Computed values

Formula, Space group, System, Functional, Remark, Result
AuY4AsSe2, P2/m, "neutral Y vacancy (next to 2 As, 1 Au and 3 Se), 32-atom cell", r2SCAN, -, density of states within about 0.4 eV of the Fermi energy 0.540 states/eV per atom
ordered PbZnSe1.5Te0.5, C2, -, MACE-MPA-0 (machine-learned potential), without LO-TO splitting, maximum zone-center phonon frequency (no LO-TO splitting) 180 1/cm